Computed values

## Na2BeO2 (Ibam), compare: mixture
DFT-LDA results
calculated LDA band gap: 3.97 eV